DFT results

## KCaAlH6 (P312)
r²SCAN results
ΔE_hull: 70 meV per atom
cohesion energy: 2.62 eV/atom
calculated density: 1.35 g cm⁻³

## SrCrIrP2 (I-4m2)
r²SCAN results
magnetic moment: 0.0 μ_B/atom